Simulation summary

GeSi7 in P-4m2
functional: DFT-LDA
volume of the conventional unit cell (8 atoms): 159.1 Å³

GaAlP2 in P-4m2
functional: AM05
cell volume V: 81.38 Å³
number of atoms in the cell: 4
volume per atom: 20.34 Å³

Ag3AuIn8 in Ibam
functional: GGA-PBEsol
unit cell volume: 1045 Å³
number of formula units Z: 4

La6As5P in C2/m
functional: r2SCAN+rVV10
unit-cell volume (Z = 2): 699.6 Å³
volume per atom: 29.15 Å³

Ge in P42/mnm
functional: GGA-PBEsol
conventional cell volume: 311.0 Å³
number of atoms in the cell: 12

FeCo2Ni in Pmm2
functional: MACE-MPA-0 (machine-learned potential)
unit cell volume: 44.79 Å³
number of formula units Z: 1
volume per atom: 11.20 Å³

Ti3C in Cm
functional: r2SCAN meta-GGA
unit-cell volume: 2154 Å³
number of formula units Z: 38
volume per atom: 14.17 Å³

TiNb2Si6 in C222
functional: r2SCAN+SOC
unit-cell volume: 258.7 Å³
number of atoms in the cell: 18
volume per atom: 14.37 Å³

V3RuIr2 in P4/mmm
functional: r2SCAN meta-GGA
unit cell volume (6 atoms): 81.90 Å³

CsRbZrBr3I3 in C2
functional: GGA-PBE
unit cell volume: 753.4 Å³
number of atoms in the cell: 18

TaPdTe5 in Cmcm
functional: r2SCAN+rVV10
conventional cell volume (28 atoms): 787.1 Å³
volume per atom: 28.11 Å³

ZrW2TiSi4 in Pm
functional: GGA-PBE
conventional cell volume: 121.7 Å³
number of formula units Z: 1

TiNbC in R3m
functional: MACE-MPA-0 (machine-learned potential)
unit cell volume (hexagonal axes, Z = 3): 123.5 Å³

MgCo2B2 in I4/mmm
functional: r2SCAN meta-GGA
volume of the conventional unit cell (10 atoms): 96.00 Å³
volume per atom: 9.600 Å³

HfTiS2Se2 in Pm
functional: PBE+D3(BJ)
cell volume V: 127.3 Å³
number of atoms in the cell: 6

pyrite-type ZnO2
functional: GGA-PBEsol
cell volume V: 116.0 Å³
number of atoms in the cell: 12

Mg3Pt2AuGa3 in P-62m
functional: r2SCAN+SOC
unit-cell volume (9 atoms): 155.4 Å³

Be3SiS5 in C2221
functional: r2SCAN+rVV10
conventional cell volume: 583.9 Å³
number of atoms in the cell: 36

Cu2Ga2Ge in P-3m1
functional: DFT-LDA
unit cell volume: 74.62 Å³
number of formula units Z: 1

TiGeO4 in Cmmm
functional: r2SCAN+U+rVV10
unit-cell volume: 118.1 Å³
number of formula units Z: 2

LaFCl2 in Cmcm
functional: r2SCAN+D3(BJ)
unit-cell volume (Z = 4): 385.4 Å³
volume per atom: 24.09 Å³

BAl3AsSb3 in P3m1
functional: GGA-PBEsol
unit-cell volume: 202.7 Å³
number of atoms in the cell: 8

Rh3Cu2Sb in P-62m
functional: r2SCAN meta-GGA
volume of the conventional unit cell (6 atoms): 84.48 Å³

Ba2SrFeS6 in I4/m
functional: GGA-PBEsol
unit cell volume: 486.0 Å³
number of formula units Z: 2
volume per atom: 24.30 Å³